Within optB88-vdW, Ba1 O6 Sn4 Sr1 (Amm2) (remark: doubtful: it includes the strain energy of another functional's geometry) is found to have a formation energy from the elements of -2.00 eV/atom.

Sb substituting for Se (site 2 of 5) in Cd8S3Se5 (P3m1) (1 in 15) was studied in hybrid DFT (HSE06), where its calculated electronic gap between occupied and empty levels equals 0.000 eV.

In experiments on CaMgSi2O6 (C2/c), the bulk modulus is 114 GPa (298 K, adiabatic). diopside (CaMgSi2O6) (C2/c) was studied in HSE06, Reuss's bound, as under hydrostatic pressure, where its compression modulus equals 103 GPa.

Within DFT (PBEsol), In4PNSb2 (R3m) is found to have a lowest Γ-point phonon frequency excluding acoustic modes (imaginary reported as negative) of 24.50 cm-1.